First-principles data

Q: What does LDA give for HfPdZn₂ [F4̄3m]?
A: The single-crystal elastic constant C44 is 61.14 GPa and the polycrystalline Poisson's ratio ν (Hill average) is 0.418.

Task: estimate the PET-OMat-S (machine-learned potential) result for WAu₅ [P6̄2m].
Answer: single-crystal elastic constant C44 28.98 GPa, polycrystalline Poisson's ratio ν (Hill average) 0.378, polycrystalline longitudinal elastic wave velocity vl 3.484 km/s, aggregate shear-wave velocity VS 1.544 km/s and elastic Debye temperature θD 200.1 K

Q: What does PET-MAD-S 1.6 (machine-learned potential) give for Mg₄TiAg [P4/mmm]?
A: The single-crystal elastic constant C44 is 58.55 GPa, the polycrystalline Poisson's ratio ν (Hill average) is 0.304, the polycrystalline longitudinal elastic wave velocity vl is 4.888 km/s, the aggregate shear-wave velocity VS is 2.592 km/s and the elastic Debye temperature θD is 318.9 K.

Task: estimate the SevenNet-0 (machine-learned potential) result for EuNi₃ [R3̄m].
Answer: single-crystal elastic constant C44 17.85 GPa, polycrystalline Poisson's ratio ν (Hill average) 0.326, polycrystalline longitudinal elastic wave velocity vl 4.221 km/s, aggregate shear-wave velocity VS 2.145 km/s and elastic Debye temperature θD 277.6 K

Task: estimate the SevenNet-0 (machine-learned potential) result for Zn₇S₃Te₄ [R3m].
Answer: single-crystal elastic constant C44 12.20 GPa, polycrystalline Poisson's ratio ν (Hill average) 0.367, polycrystalline longitudinal elastic wave velocity vl 3.736 km/s, aggregate shear-wave velocity VS 1.713 km/s and elastic Debye temperature θD 195.5 K

Task: estimate the PET-MAD-S 1.6 (machine-learned potential) result for BaLa₂ZnTe₅ [I4/mcm].
Answer: single-crystal elastic constant C44 19.24 GPa, polycrystalline Poisson's ratio ν (Hill average) 0.285, polycrystalline longitudinal elastic wave velocity vl 3.293 km/s, aggregate shear-wave velocity VS 1.805 km/s and elastic Debye temperature θD 185.9 K

Q: What does PET-OMat-S (machine-learned potential) give for Rb₂Mg₂AsSb [P4mm]?
A: The single-crystal elastic constant C44 is 10.35 GPa, the polycrystalline Poisson's ratio ν (Hill average) is 0.227, the polycrystalline longitudinal elastic wave velocity vl is 3.297 km/s, the aggregate shear-wave velocity VS is 1.959 km/s and the elastic Debye temperature θD is 202.9 K.

Task: estimate the SevenNet-l3i5 (machine-learned potential) result for Hf2Mn3Fe [R-3m].
Answer: single-crystal elastic constant C44 29.94 GPa, polycrystalline Poisson's ratio ν (Hill average) 0.402, polycrystalline longitudinal elastic wave velocity vl 4.202 km/s, aggregate shear-wave velocity VS 1.700 km/s and elastic Debye temperature θD 235.9 K

Q: What does PET-MAD-S 1.6 (machine-learned potential) give for Zn₇S₅Te₂ [R3m]?
A: The single-crystal elastic constant C44 is 27.18 GPa, the polycrystalline Poisson's ratio ν (Hill average) is 0.292, the polycrystalline longitudinal elastic wave velocity vl is 4.753 km/s, the aggregate shear-wave velocity VS is 2.578 km/s and the elastic Debye temperature θD is 305.6 K.

Task: estimate the SevenNet-l3i5 (machine-learned potential) result for B₂CTe [I4̄2d] (remark: doubtful: it relaxed to a cell whose proportions differ from the given one's by over 8%).
Answer: single-crystal elastic constant C44 102.2 GPa, polycrystalline Poisson's ratio ν (Hill average) 0.340, polycrystalline longitudinal elastic wave velocity vl 7.449 km/s, aggregate shear-wave velocity VS 3.668 km/s and elastic Debye temperature θD 537.3 K

Task: estimate the PET-OMAD-S (machine-learned potential) result for Au₈Ag [I4/mmm].
Answer: single-crystal elastic constant C44 27.75 GPa, polycrystalline Poisson's ratio ν (Hill average) 0.431, polycrystalline longitudinal elastic wave velocity vl 3.151 km/s, aggregate shear-wave velocity VS 1.097 km/s and elastic Debye temperature θD 144.7 K

Task: estimate the PBEsol result for RuCuGa₂ [Fm3̄m].
Answer: single-crystal elastic constant C44 77.62 GPa and polycrystalline Poisson's ratio ν (Hill average) 0.431

Task: estimate the PET-MAD-S 1.6 (machine-learned potential) result for Ir4Cd3Si [I4/mmm].
Answer: single-crystal elastic constant C44 32.94 GPa, polycrystalline Poisson's ratio ν (Hill average) 0.379, polycrystalline longitudinal elastic wave velocity vl 4.024 km/s, aggregate shear-wave velocity VS 1.776 km/s and elastic Debye temperature θD 238.8 K

Task: estimate the MACE-MPA-0 (machine-learned potential) result for Cs₃NbO₈ [I4̄2m] (on the lattice of Rb3NbO8).
Answer: single-crystal elastic constant C44 13.49 GPa, polycrystalline Poisson's ratio ν (Hill average) 0.354, polycrystalline longitudinal elastic wave velocity vl 4.071 km/s, aggregate shear-wave velocity VS 1.937 km/s and elastic Debye temperature θD 248.9 K

Q: What does HSE06 give for BaSrAuP [F4̄3m]?
A: The single-crystal elastic constant C44 is 16.85 GPa, the polycrystalline Poisson's ratio ν (Hill average) is 0.268, the polycrystalline longitudinal elastic wave velocity vl is 3.377 km/s, the aggregate shear-wave velocity VS is 1.903 km/s and the elastic Debye temperature θD is 205.8 K.

Task: estimate the PBEsol result for AgTl₃P₂Se₂ [P4̄m2].
Answer: single-crystal elastic constant C44 23.81 GPa, polycrystalline Poisson's ratio ν (Hill average) 0.350, polycrystalline longitudinal elastic wave velocity vl 3.260 km/s, aggregate shear-wave velocity VS 1.565 km/s and elastic Debye temperature θD 173.0 K